r²SCAN run on CaYAlO4 (space group Cmcm) finished: density ρ = 4.67 g/cm3, cohesive energy of the solid = 6.51 eV/atom